Calculated properties

When Na2NiPbO4 (space group P2/m) is calculated with HISS, the unit cell volume is 93.52 Å³, the number of formula units Z is 1 and the volume per atom is 11.69 Å³.

We ran GFN1-xTB (tight binding) on NbMoSSe3 (space group P3m1) and found that its unit cell volume (Z = 1) is 109.4 Å³.

When Hf₂Ta₂C₃ (space group C2/m) is calculated with r2SCAN, the conventional cell volume is 185.9 Å³ and the number of formula units Z is 2.

We ran PET-OMat-S (machine-learned potential) on K₂BaSrI₆ (space group C2/m) and found that its volume of the unit cell is 963.1 Å³ and its number of formula units Z is 2.

We ran r2SCAN on Y₈C₃O₂ (space group C2/m) and found that its conventional cell volume is 514.8 Å³ and its number of atoms in the cell is 26.

We ran r2SCAN+rVV10 on Na2WO4 (space group Fd-3m) and found that its volume of the conventional unit cell (Z = 8) is 737.5 Å³ and its volume per atom is 13.17 Å³.

We ran r2SCAN on LaGaOS₂ (space group Pbcm) and found that its unit cell volume (20 atoms) is 371.4 Å³ and its volume per atom is 18.57 Å³.

We ran PBE on CoCu (space group P3̄m1) and found that its unit cell volume is 45.57 Å³, its number of formula units Z is 2 and its volume per atom is 11.39 Å³.

We ran MS-PBEl on Ca₂HfZrP₄ (space group P2/m) and found that its unit cell volume is 171.7 Å³ and its number of formula units Z is 1.

We ran r2SCAN on VNbS₄ (space group P2₁/c) and found that its volume of the unit cell (Z = 2) is 224.3 Å³ and its volume per atom is 18.69 Å³.

We ran MACE-MPA-0 (machine-learned potential) on TaNbAl6 (space group P4/mmm) and found that its volume of the unit cell (8 atoms) is 122.9 Å³.

When PbZn₁₅Si₈O₃₂ (space group P1) is calculated with r2SCANh, the cell volume is 709.5 Å³ and the number of formula units Z is 1.